Calculated properties

rhombohedral PbZnTe2 (R-3m, no. 166)
functional: SevenNet-l3i5 (machine-learned potential)
unit-cell volume (hexagonal axes, 12 atoms): 352.7 Å³

tetragonal NpCuPO (P4/nmm, no. 129)
functional: MACE-MPA-0 (machine-learned potential)
unit-cell volume: 118.2 Å³
number of atoms in the cell: 8

Ni2RhAl3 (P4/mmm)
functional: DFT (PBEsol)
unit-cell volume (6 atoms): 73.47 Å³

monoclinic Sc5GaN6 (C2/m, no. 12)
functional: DFT (r2SCAN)
unit-cell volume (Z = 2): 268.2 Å³

orthorhombic La4HF3Cl8 (Imm2, no. 44)
functional: rVV10
unit-cell volume: 759.6 Å³
number of atoms in the cell: 32

rhombohedral Ba3Cr2O8 (R-3m, no. 166)
functional: revPBE
unit-cell volume (hexagonal axes, Z = 3): 649.3 Å³

trigonal VSn2S3Se3 (P3m1, no. 156)
functional: PBE+D3(BJ)
unit-cell volume (Z = 1): 198.7 Å³
volume per atom: 22.07 Å³

trigonal Y2PdPt3Ga2 (P3m1, no. 156)
functional: DFT (r2SCAN)
unit-cell volume: 149.2 Å³
number of atoms in the cell: 8
volume per atom: 18.65 Å³

monoclinic Sr2FeNbO6 (C2/m, no. 12)
functional: HISS
remark: not the ground state
unit-cell volume: 245.8 Å³
number of formula units Z: 2
volume per atom: 12.29 Å³

hexagonal Ti2Nb3Ga3 (P6_3/mcm, no. 193)
functional: DFT (r2SCAN)
unit-cell volume: 263.8 Å³
number of formula units Z: 2

wurtzite MgO
functional: r2SCAN+rVV10
unit-cell volume (Z = 2): 46.84 Å³

rhombohedral Rb2HfF6 (R-3, no. 148)
functional: PBE0
unit-cell volume (hexagonal axes): 801.4 Å³
number of formula units Z: 3
volume per atom: 29.68 Å³

orthorhombic PtSi (Pnma)
functional: SevenNet-l3i5 (machine-learned potential)
unit-cell volume: 123.1 Å³
number of formula units Z: 4

monoclinic Sr2CaMgCu4P4 (C2/m, no. 12)
functional: DFT (PBEsol)
unit-cell volume: 435.7 Å³
number of atoms in the cell: 24

orthorhombic Mg2Cd2SiGeO8 (Imm2, no. 44)
functional: MACE-MPA-0 (machine-learned potential)
unit-cell volume: 319.2 Å³
number of atoms in the cell: 28

monoclinic Li3Ba2NbN4 (C2/c, no. 15)
functional: DFT (r2SCAN)
unit-cell volume (40 atoms): 615.6 Å³
volume per atom: 15.39 Å³

NaYS2 (R-3m)
functional: SevenNet-l3i5 (machine-learned potential)
unit-cell volume (hexagonal axes, Z = 3): 276.4 Å³

trigonal MgZn3Se2Te2 (P3m1, no. 156)
functional: r2SCAN+D3(BJ)+SOC
unit-cell volume (8 atoms): 209.7 Å³
volume per atom: 26.22 Å³

MnP-type NiSi
functional: DFT (PBEsol)
unit-cell volume: 94.55 Å³
number of atoms in the cell: 8

rock-salt YSb
functional: PET-OMAD-S (machine-learned potential)
unit-cell volume (8 atoms): 228.6 Å³

Cu4Cd2Ge2SeSTe6 (Cm)
functional: DFT (PBEsol)
unit-cell volume: 832.6 Å³
number of formula units Z: 2
volume per atom: 26.02 Å³

trigonal V(OH)2 (P-3m1, no. 164)
functional: DFT (r2SCAN)
unit-cell volume (5 atoms): 41.25 Å³

rhombohedral Ga3B2NAs4 (R3m, no. 160)
functional: SOGGA
unit-cell volume (hexagonal axes): 491.9 Å³
number of formula units Z: 3

cubic CeAu2Cd (Fm-3m, no. 225)
functional: DFT (PBEsol)
unit-cell volume (Z = 4): 339.5 Å³

monoclinic AgAsCO (P2_1/m, no. 11)
functional: rVV10
unit-cell volume: 169.1 Å³
number of formula units Z: 2

YSc2Rh (Pnma)
functional: DFT (r2SCAN)
unit-cell volume: 372.2 Å³
number of atoms in the cell: 16

Ga2TeSe (Cm)
functional: PBE+D3(BJ)
unit-cell volume: 210.4 Å³
number of formula units Z: 2
volume per atom: 26.30 Å³

orthorhombic NbS (Cmcm, no. 63)
functional: MS-PBEl
unit-cell volume: 123.7 Å³
number of formula units Z: 4

IrRh (R-3m)
functional: DFT (LDA)
unit-cell volume (hexagonal axes): 81.24 Å³
number of atoms in the cell: 6

monoclinic Ni2Cu4SnBi7 (Pm, no. 6)
functional: DFT (r2SCAN)
unit-cell volume (14 atoms): 312.5 Å³

RbNa2BO3 (Pmmn)
functional: MACE-MPA-0 (machine-learned potential)
unit-cell volume (14 atoms): 199.9 Å³

hexagonal PtCu (P-6m2, no. 187)
functional: PBEsol+SOC
unit-cell volume: 26.89 Å³
number of atoms in the cell: 2